First-principles data

| Compound | Symmetry | System | Method | Remark | Result |
|---|---|---|---|---|---|
| Pb3O(BO3)F | Pbcm | - | r²SCAN+rVV10 and r²SCAN | - | frequency of the strongest IR mode 1219 cm-1; maximum IR mode intensity 1686 km/mol; total IR intensity 7204 km/mol; highest polar LO phonon frequency 1283 cm-1 |
| Li3BaCrN3 | R-3 | - | r²SCAN | - | atomic volume 12.4 Å3/atom |
| MgSiAsP | Cc | calculated at 300 K | r²SCAN | - | cutoff frequency for 50% of the phonon heat transport 51 cm-1; cutoff frequency for 90% of the phonon heat transport 132 cm-1 |
| CoPt2Ni3 (11-20) surface | P3m1 | t_film = 6.6 Å | r²SCAN | - | magnetization M 0.92 μB/atom |
| NaMgP | P4/nmm | - | HSE06 | - | theoretical band gap E_g 2.48 eV |
| Sc2O2S | P63/mmc | at 300 K | r²SCAN | - | κ_lat (a axis) 17 W/mK; LTC along the b-axis 17 W/mK; LTC along the c-axis 12 W/mK |
| Ta2Mn3Fe | P6_3/mmc | - | r²SCAN | - | g(E_F) 0.72 per eV per atom |
| C7H10Al3FNO12P3 | P-1 | - | r²SCAN+rVV10 | - | bulk-to-shear modulus ratio 2.29; longitudinal wave speed c_L 6.23 km s⁻¹; transverse speed of sound 3.27 km s⁻¹; Debye-averaged speed of sound 3.66 km s⁻¹; Debye temperature 499 K; κ_L,min 1.5 W/mK |
| In3As2Sb | Imm2 | - | PET-MAD-S 1.6 (machine-learned potential) | - | formation energy -0.32 eV/atom |
| HfZrFeRu | F-43m | - | r²SCAN | - | Ru 4d orbital occupancy per atom 7.4; centre of gravity of the occupied Ru 4d states with respect to the Fermi energy -2.76 eV |
| K3AgBr3I | Cm | - | optB88-vdW | - | electron effective mass m* 0.39 m_e |
| wurtzite GaN | P63mc | P on N's site next to interstitial Li | HSE06 | shallow levels aren't counted | only stable defect charge 1 e |